DFT results

| Formula | Symmetry | Functional | Result |
|---|---|---|---|
| orthorhombic EuH2K3O10Si3 | Pnma | r2SCAN meta-GGA | distance to the convex hull 0.0 meV per atom; E_coh per atom 5.31 eV/atom; mass per unit volume 3.21 g/cm3 |
| monoclinic ordered Cs0.5K0.5NO3 | C2/c | r2SCAN meta-GGA | distance to the convex hull 14 meV per atom; E_coh per atom 3.87 eV/atom; mass per unit volume 2.66 g/cm3 |
| RaHCl3 | P21/c | r²SCAN+rVV10 | distance to the convex hull 43 meV per atom; E_coh per atom 3.58 eV/atom; mass per unit volume 4.06 g/cm3; formation energy E_f calculated with spin–orbit coupling (SOC) -1.990 eV/atom |
| triclinic O7TaY3 | P1 | r2SCAN meta-GGA | distance to the convex hull 112 meV per atom; E_coh per atom 7.26 eV/atom; mass per unit volume 6.22 g/cm3; formation energy E_f calculated with spin–orbit coupling (SOC) -3.603 eV/atom |
| monoclinic C10H8Br2CdCl2N2 | P2_1/c | r²SCAN+rVV10 | distance to the convex hull 303 meV per atom; E_coh per atom 4.65 eV/atom; mass per unit volume 2.58 g/cm3 |
| tetragonal Cs2F5KOV | I4mm | r²SCAN+U | distance to the convex hull 0.0 meV per atom; mass per unit volume 4.24 g/cm3 |
| monoclinic ordered K1.5Li0.5TlI3 | C2/m | r²SCAN+rVV10 | distance to the convex hull 35 meV per atom; E_coh per atom 2.77 eV/atom; mass per unit volume 4.47 g/cm3; formation energy E_f calculated with spin–orbit coupling (SOC) -1.244 eV/atom |
| TlCeF5 | Immm | r2SCAN meta-GGA | distance to the convex hull 101 meV per atom; E_coh per atom 4.84 eV/atom; mass per unit volume 4.33 g/cm3; formation energy E_f calculated with spin–orbit coupling (SOC) -3.324 eV/atom |
| CsLiAg2Br4 | I222 | r²SCAN+rVV10 | distance to the convex hull 38 meV per atom; E_coh per atom 2.96 eV/atom; mass per unit volume 4.59 g/cm3 |
| cubic Cs4F3H | Pm-3m | r²SCAN+rVV10 | distance to the convex hull 7 meV per atom; E_coh per atom 3.27 eV/atom; mass per unit volume 4.54 g/cm3 |
| monoclinic O2Pb2SrTe | P2_1/m | r²SCAN+rVV10 | distance to the convex hull 0.0 meV per atom; E_coh per atom 4.34 eV/atom; mass per unit volume 7.48 g/cm3; formation energy E_f calculated with spin–orbit coupling (SOC) -1.548 eV/atom |
| rhombohedral Al7Te10 | R32 | r²SCAN+rVV10 | distance to the convex hull 0.0 meV per atom; E_coh per atom 3.54 eV/atom; mass per unit volume 4.45 g/cm3; formation energy E_f calculated with spin–orbit coupling (SOC) -0.510 eV/atom |
| trigonal LaLi3P2 | P-3m1 | r2SCAN meta-GGA | distance to the convex hull 0.0 meV per atom; E_coh per atom 3.73 eV/atom; mass per unit volume 3.43 g/cm3 |
| monoclinic Br6K2V | C2/m | r²SCAN+U+rVV10 | distance to the convex hull 3 meV per atom; mass per unit volume 3.81 g/cm3 |
| Ba2CoBr6 | P21/c | r²SCAN+U+rVV10 | distance to the convex hull 10 meV per atom; mass per unit volume 4.80 g/cm3 |
| monoclinic F4FeLi | C2/c | r²SCAN+U | distance to the convex hull 15 meV per atom; mass per unit volume 2.85 g/cm3 |
| tetragonal Fr2O8V3 | P4bm | r²SCAN+U | distance to the convex hull 0.0 meV per atom; mass per unit volume 4.81 g/cm3; formation energy E_f calculated with spin–orbit coupling (SOC) -2.437 eV/atom |
| BiScWO6 | P-31c | r2SCAN meta-GGA | distance to the convex hull 41 meV per atom; E_coh per atom 5.97 eV/atom; mass per unit volume 7.41 g/cm3; formation energy E_f calculated with spin–orbit coupling (SOC) -2.418 eV/atom |
| orthorhombic Gd3NbO7 | Cmcm | r2SCAN meta-GGA | distance to the convex hull 16 meV per atom; E_coh per atom 7.03 eV/atom; mass per unit volume 7.57 g/cm3 |
| monoclinic AgBr4CdCs | P2_1/m | r²SCAN+rVV10 | distance to the convex hull 59 meV per atom; E_coh per atom 2.74 eV/atom; mass per unit volume 4.81 g/cm3 |
| monoclinic B3O6Sb | C2 | r2SCAN meta-GGA | distance to the convex hull 0.0 meV per atom; E_coh per atom 6.10 eV/atom; mass per unit volume 3.76 g/cm3; formation energy E_f calculated with spin–orbit coupling (SOC) -2.281 eV/atom |
| Mg30ZnCrO32 | P4/mmm | r²SCAN+U | distance to the convex hull 27 meV per atom; mass per unit volume 3.77 g/cm3 |
| orthorhombic BaBr5Rb2Tl | Cmc2_1 | r²SCAN+rVV10 | distance to the convex hull 87 meV per atom; E_coh per atom 3.38 eV/atom; mass per unit volume 4.20 g/cm3; formation energy E_f calculated with spin–orbit coupling (SOC) -1.842 eV/atom |
| Rb(H2SeO3)(HSeO3) | P212121 | r2SCAN meta-GGA | distance to the convex hull 0.0 meV per atom; E_coh per atom 3.58 eV/atom; mass per unit volume 3.42 g/cm3 |